DFT results

Ti₂GaC (R3m, #160) | PBEsol+DMFT | γel 3.048 mJ/(mol K²)